Calculations on the erbium copper tin sulfide Er₃CuSnS₇ (space group P6₃) with r2SCAN yield a Bader partial charge averaged over Er sites of 2.00 e, a Bader partial charge averaged over Cu sites of 0.38 e, a Bader partial charge averaged over Sn sites of 1.62 e and a Bader partial charge averaged over S sites of -1.14 e.
Calculations on Ra₂Au intermetallic (space group Pnnm) with r2SCAN yield a Bader partial charge averaged over Ra sites of 0.85 e and a Bader partial charge averaged over Au sites of -1.70 e.
Calculations on FeRu₂Ir₃ intermetallic (space group P2₁/m) with r2SCAN yield a Bader partial charge averaged over Fe sites of 0.72 e, a Bader partial charge averaged over Ru sites of 0.17 e and a Bader partial charge averaged over Ir sites of -0.35 e.
Calculations on the strontium tin selenide SrSnSe₂ (space group P4/mmm) with r2SCAN+rVV10 yield a Bader partial charge averaged over Sr sites of 1.50 e, a Bader partial charge averaged over Sn sites of 0.89 e and a Bader partial charge averaged over Se sites of -1.20 e.
With r2SCAN+rVV10, we obtain for the barium copper antimonide BaCuSb (space group I4₁md) a Bader partial charge averaged over Ba sites of 1.28 e, a Bader partial charge averaged over Cu sites of -0.21 e and a Bader partial charge averaged over Sb sites of -1.06 e.
Calculations on Ta₄S₉Br₈ (space group I4mm) with r2SCAN+rVV10 yield a Bader partial charge averaged over Ta sites of 2.08 e, a Bader partial charge averaged over S sites of -0.50 e and a Bader partial charge averaged over Br sites of -0.48 e.
With r2SCAN+U, we obtain for the rubidium yttrium plutonium oxide Rb₃Y₃PuO₈ (space group R3̄m) a Bader partial charge averaged over Rb sites of 0.83 e, a Bader partial charge averaged over Y sites of 2.19 e, a Bader partial charge averaged over Pu sites of 2.33 e and a Bader partial charge averaged over O sites of -1.42 e.
Calculations on the lithium cerium iodide Li₂CeI₈ (space group C2/m) with r2SCAN+rVV10 yield a Bader partial charge averaged over Li sites of 0.89 e, a Bader partial charge averaged over Ce sites of 1.86 e and a Bader partial charge averaged over I sites of -0.46 e.